Computed values

compound	symmetry	case	theory	result
AuTl2	I4/mcm	-	r2SCAN meta-GGA	ε$_1$ at 633 nm -11; ε$_2$ at 633 nm 22
K3Na2TiF9	P-3m1	-	r2SCAN meta-GGA	E_above_hull 34 meV atom⁻¹; cohesive energy per atom 4.42 eV/atom; ρ 2.78 g/cm^3
Cs$_2$VBr$_5$	I4mm	-	r²SCAN+U+rVV10 shifted to the HSE06 gap	RI (long-wavelength limit) 1.77; electronic part of the relative permittivity (ε$_{el}$) 3.12; refractive index at 589 nm 1.82; long-wavelength birefringence 0.029; birefringence Δn at 589 nm 0.030; energy at which direct absorption first reaches 1 per micrometre 2.87 eV
Sc$_5$Sb$_4$Se	Immm	-	r2SCAN meta-GGA	ρ 5.37 g/cm^3; decomposition energy ΔE$_d$ (compound minus competing phases) 11 meV atom⁻¹; cohesive energy per atom 4.53 eV/atom; DOS at E$_F$ 0.27 per eV per atom
Ti$_5$Cu$_8$Ga$_3$	Pmmm	-	r2SCAN meta-GGA	compression modulus 145 GPa
BaNiSb	P2$_1$3	-	r²SCAN+rVV10	average Bader charge of Ba 1.23 e; average Bader charge of Ni -0.47 e; average Bader charge of Sb -0.76 e
(20$\bar{1}$) Sc$_2$Mn$_3$Ru surface	C2/m	outermost layer Sc, subsurface Mn	r2SCAN meta-GGA	work function 3.79 eV
(100) Hf$_4$ON surface	P2/m	-	r²SCAN+rVV10	work function 4.14 eV